{"formula": "CaHg3F8", "sg": "Pm-3m", "xc": "HSE06", "remark": "doubtful: it includes the strain energy of another functional's geometry", "ΔE_mix vs. Fm-3m CaF2 and Fm-3m HgF2 [meV per atom]": 0.163}